DFT results

Calculations on Ba2VO4 in P21/c, no. 14 with r2SCAN+U yield a vibrational entropy at 50 K of 23.1 J/(mol K), a vibrational entropy at 100 K of 67.9 J/(mol K), a vibrational entropy at 200 K of 142.1 J/(mol K), a vibrational entropy at 298 K of 196.7 J/(mol K), a vibrational entropy at 600 K of 305.9 J/(mol K) and a vibrational entropy at 1000 K of 392.0 J/(mol K). With PBEsol+DMFT, we obtain for NbVN2 in Imm2, no. 44 (+1.2% uniaxial strain along [001]) a Sommerfeld coefficient γ of 0.780 mJ/(mol K²). With r2SCAN+rVV10, we obtain for Y5SiTe4 in I4/m, no. 87 an energy above the ground-state hull of 17 meV/atom, a cohesive energy (E_coh) of 5.16 eV/atom, a Fermi-level density of states of 0.48 per eV per atom, a γ_band of 11.2 mJ/(mol K²), a density ρ of 5.78 g/cm3 and a formation energy per atom including spin-orbit coupling of -1.498 eV/atom. With r2SCAN meta-GGA, we obtain for Sr3PtAu in P21/c, no. 14 an energy above the ground-state hull of 16 meV/atom, a cohesive energy (E_coh) of 3.64 eV/atom, a Fermi-level density of states of 0.51 per eV per atom, a γ_band of 6.05 mJ/(mol K²), a density ρ of 6.62 g/cm3 and a formation energy per atom including spin-orbit coupling of -0.714 eV/atom.